Compound & Symmetry & Case & expt. & Theory & Remark & Surface ionization energy [eV] \\
\hline
GdY$_{15}$O$_{24}$ (001) & No. 5 & terminated by YO$_{2}$ over O, 2 Y, O, YO$_{2}$, YO$_{3}$ and 2 Y, from the bulk band edges & - & hybrid DFT (HSE06) & - & 5.9 \\
Mg4TeSe3 & R3m & (11-20) surface & - & DFT (r2SCAN) & - & 5.9 \\
BiTeS & C2/m & (001) surface, 5.6 Å film & - & DFT (r2SCAN) & - & 4.5 \\
Hg$_{2}$CdZnS$_{4}$ (110) & No. 121 & terminated by S over 2 Hg, from the bulk band edges & - & DFT (r2SCAN) & - & 6.2 \\
ZnSnSbP (001) & No. 24 & - & - & r2SCAN+rVV10 & - & 5.0 \\
Ca$_{3}$Ga$_{2}$Ge$_{4}$O$_{14}$ (20$\bar{1}$) & No. 5 & terminated by O over Ca and O, from the bulk band edges & - & DFT (r2SCAN) & - & 6.6 \\
CsKMo$_{3}$O$_{10}$ (011) & No. 2 & terminated by O over O and CsO, from the bulk band edges & - & hybrid DFT (HSE06) & - & 8.0 \\
CrSeBr & No. 59 & freestanding sheet, 2 layers & - & r2SCAN+rVV10 & - & 6.3 \\
NbVO4 & I41md & (100) surface, ending in O over NbVO2, from the bulk band edges & - & hybrid DFT (HSE06) & - & 7.0 \\
8H-ZnS (11$\bar{2}$0) & - & - & ZnS (phase not stated): surface ionisation energy = 7.5 eV & DFT (r2SCAN) & - & 6.4 \\
DyBi2O4Br & P4/mmm & (102) surface, ending in O over O and Bi, from the bulk band edges & - & hybrid DFT (HSE06) & 4f levels left out & 6.3 \\
Bi4O7 & P-1 & (100) surface, ending in half a plane of Bi2O2 over 3 O, from the bulk band edges & - & hybrid DFT (HSE06) & - & 6.7 \\
UN$_{2}$ (111) & No. 225 & 18.1 Å film & - & rSCAN & - & 5.7 \\
Ba$_{5}$P$_{4}$ (001) & No. 62 & terminated by 2 Ba over 2 Ba and P, from the bulk band edges & - & hybrid DFT (HSE06) & - & 2.1 \\
Ca$_{3}$WO$_{6}$ (010) & No. 14 & terminated by O over O and CaO, from the bulk band edges & - & hybrid DFT (HSE06) & - & 7.4 \\
LaAgOS (102) & No. 129 & terminated by AgO over S, from the bulk band edges & - & DFT (r2SCAN) & - & 4.8 \\